First-principles data

crystal & space group & functional & result \\
\hline
Na2HgSiS4 & I-42m & r2SCAN meta-GGA & volume of the unit cell (Z = 2) 389.6 Å³; volume per atom 24.35 Å³ \\
Ba6Ag5Bi & Immm & r2SCAN meta-GGA & cell volume (24 atoms) 847.2 Å³ \\
lithium carbide & Immm & r2SCAN meta-GGA & volume of the unit cell (Z = 2) 93.28 Å³; volume per atom 11.66 Å³ \\
ScHfBi & I4/mmm & r2SCAN meta-GGA & unit-cell volume 286.4 Å³; number of formula units Z 4 \\
rock-salt cesium bromide & - & PET-OMAD-S (machine-learned potential) & cell volume 371.4 Å³; number of formula units Z 4; volume per atom 46.42 Å³ \\
La3Zn8In3 & Immm & r2SCAN meta-GGA & conventional cell volume 596.7 Å³; number of atoms in the cell 28; volume per atom 21.31 Å³ \\
Nb3MoB8 & P6/mmm & r2SCAN meta-GGA & volume of the conventional unit cell 109.4 Å³; number of atoms in the cell 12 \\
Nb4PbC2 & R-3m & DFT (PBEsol) & unit-cell volume (hexagonal axes, Z = 3) 319.0 Å³ \\
Ag8CuSb3 & P3m1 & r²SCAN+SOC & volume of the conventional unit cell (12 atoms) 237.7 Å³; volume per atom 19.81 Å³ \\
Y2Lu2As2SbBi & P2/m & r2SCAN meta-GGA & cell volume V (8 atoms) 213.6 Å³; volume per atom 26.70 Å³ \\
Mg2CdF6 & R-3 & r²SCAN+rVV10 & volume of the unit cell (hexagonal axes, 54 atoms) 633.4 Å³; volume per atom 11.73 Å³ \\
MnRhNiAl & F-43m & DFT (PBEsol) & cell volume (16 atoms) 201.5 Å³ \\
TiPSe & Immm & DFT (PBEsol) & cell volume 192.5 Å³; number of formula units Z 4 \\
Ta4Ni3P4 & Pm & r2SCAN meta-GGA & volume of the conventional unit cell 148.5 Å³; number of formula units Z 1; volume per atom 13.50 Å³ \\
K3Ac2InS6 & C2/m & r²SCAN+rVV10 & volume of the conventional unit cell (24 atoms) 682.8 Å³ \\
ε-diiron nitride & - & r2SCAN meta-GGA & unit cell volume 90.72 Å³; number of atoms in the cell 9 \\